First-principles data

When TlZn7Sc15HfO32 (Cm, monoclinic) is calculated with r2SCANh, the unit cell volume (Z = 2) is 1369 Å³.
When SrSn2Se4 (Fdd2, orthorhombic) is calculated with r2SCAN+D3 (remark: it relaxed far from the starting structure), the cell volume is 6727 Å³ and the number of atoms in the cell is 224.
When MnFeGa (I4mm, tetragonal) is calculated with r²SCAN (remark: doubtful), the unit cell volume is 79.77 Å³ and the number of formula units Z is 2.
When Ga2AlP3 (Imm2) is calculated with RPBE+D3, the unit-cell volume (Z = 2) is 251.0 Å³ and the volume per atom is 20.92 Å³.
When La3Pt2Zn4 (C2/m) is calculated with r²SCAN, the unit cell volume is 403.7 Å³ and the number of atoms in the cell is 18.
When ZrTiGe2 (R-3m, rhombohedral) is calculated with LDA, the unit cell volume (hexagonal axes) is 213.3 Å³ and the number of formula units Z is 3.
When Bi2CdS4 (C2/m, monoclinic) is calculated with GGA-PBEsol, the unit-cell volume is 668.6 Å³, the number of formula units Z is 4 and the volume per atom is 23.88 Å³.
We ran MACE-MPA-0 (machine-learned potential) on ZrWN2 (P-6, hexagonal) and found that its conventional cell volume (Z = 3) is 139.5 Å³.
When Zr2SeS (Imma, orthorhombic) is calculated with vdW-DF3-opt1, the volume of the conventional unit cell (16 atoms) is 299.9 Å³.
When AlGa3P3Sb (P3m1, trigonal) is calculated with r²SCAN, the unit-cell volume is 178.5 Å³, the number of formula units Z is 1 and the volume per atom is 22.32 Å³.
When WVO4 (Cmmm, orthorhombic) is calculated with LDA, the unit-cell volume (Z = 2) is 119.7 Å³ and the volume per atom is 9.972 Å³.
We ran r2SCAN+U on o-lutetium manganite and found that its cell volume is 220.2 Å³ and its number of formula units Z is 4.
When Ba2SrSiO5 (I4/mcm, tetragonal) is calculated with HSE06, the volume of the conventional unit cell (36 atoms) is 578.2 Å³.
We ran r2SCAN+rVV10 on IrPtPd4Au2 (I4/mmm) and found that its conventional cell volume is 243.9 Å³ and its number of formula units Z is 2.
When LiNiN (P-6m2, hexagonal) is calculated with GGA-PBEsol, the cell volume V (3 atoms) is 37.11 Å³ and the volume per atom is 12.37 Å³.
We ran r²SCAN on BaPt3Cu2 (P6/mmm, hexagonal) and found that its cell volume is 108.2 Å³, its number of atoms in the cell is 6 and its volume per atom is 18.03 Å³.
When PtIn2 (Fm-3m, cubic) is calculated with GGA-PBEsol, the conventional cell volume is 257.2 Å³ and the number of formula units Z is 4.
When AuC12F23 (P1, triclinic) is calculated with rev-vdW-DF2, the volume of the unit cell (36 atoms) is 502.2 Å³.
We ran GGA-PBE on CdBiGaS4 (C2, monoclinic) and found that its volume of the unit cell is 379.3 Å³, its number of formula units Z is 2 and its volume per atom is 27.09 Å³.
We ran GGA-PBEsol on BaIn2O4 (Fd-3m) and found that its cell volume V is 893.6 Å³ and its number of formula units Z is 8.
We ran r²SCAN on In5Te (Cm) and found that its unit cell volume (Z = 2) is 350.2 Å³ and its volume per atom is 29.18 Å³.
We ran WC on niobium gallium carbide (R3m, rhombohedral) and found that its conventional cell volume (hexagonal axes) is 170.3 Å³, its number of formula units Z is 3 and its volume per atom is 14.19 Å³.
When rock-salt lithium bromide (Fm-3m, cubic) is calculated with LDA, the unit cell volume (Z = 4) is 149.7 Å³.
We ran r²SCAN on AlB4N4P (Cm) and found that its unit-cell volume (20 atoms) is 156.7 Å³.